Simulation summary

compound; symmetry; functional; result
KGa(CO3)2; R-3; r²SCAN; "unit cell volume (hexagonal axes) 356.1 Å³; number of formula units Z 3"
Cu5Sn; C2/m; HSE06; "unit cell volume 163.5 Å³; number of atoms in the cell 12"
Mg2Ni3Al2; I4/mmm; r²SCAN; "unit-cell volume (Z = 2) 192.6 Å³; volume per atom 13.76 Å³"
FeCoPt5Ni3; Cm; PET-OMat-S (machine-learned potential); "conventional cell volume 265.5 Å³; number of formula units Z 2"